Calculated properties

[r2SCAN] Ba4O6Rh (space group I4/mmm): average Bader charge of Ba = 1.52 e, average Bader charge of Rh = 1.57 e, average Bader charge of O = -1.27 e
[r2SCAN with HSE06 band edges] Cu2GaBS4 (space group I-4), Mg on Cu's site, site 2c at 0 0.5 0.25: (+1/-1) CTL above the VBM = 2.35 eV, (+1/-1) CTL below the CBM = 0.73 eV
[r2SCAN] BPSi2 (space group P2221): theoretical band-gap energy = 0.17 eV
[PBEsol] PtSSn (space group Pca21): wavenumber of the lowest-lying optical phonon at the Brillouin zone centre (negative if imaginary) = 86.10 cm⁻¹, mean κ_lat (T = 300 K) = 15.24 W m-1 K-1, isotopically pure lattice thermal conductivity κ_pure at 300 K, averaged over x, y and z = 15.93 W m-1 K-1